First-principles data

Within r2SCAN+rVV10 shifted to the HSE06 gap, Ba3Sb2P in P-62m is found to have an index of refraction at 589 nm for light polarized perpendicular to the c-axis of 2.88 and a refractive index along the c axis at 589 nm of 4.81. Within RPA@r2SCAN, HfPt2O6 in P-31m is found to have a formation energy per atom of -1.5 eV atom⁻¹.